{"formula": "LiSi2N3", "sg": "Cmc2_1", "xc": "PET-MAD-S 1.6 (machine-learned potential)", "volume of the unit cell (24 atoms) [Å³]": 232.6, "volume per atom [Å³]": 9.691}
{"formula": "Sc8C3OS4", "sg": "R-3m", "xc": "r²SCAN", "cell volume (hexagonal axes, 48 atoms) [Å³]": 716.2}